Formula; Symmetry; Theory; Result
PbCu2MnCl8; P-1; r2SCAN+U+rVV10; "magnetisation 0.12 T; spin polarisation at Fermi level 100 %"
Sc12Ni6Cu; Im-3; r²SCAN; "magnetisation 0.11 T; spin polarisation at Fermi level -35 %"
CsLaMnCl6; P312; r2SCAN+U+rVV10; magnetisation 0.18 T
Y5PtSb2; Pnma; r2SCAN+rVV10; "magnetisation 0.058 T; spin polarisation at Fermi level 24 %"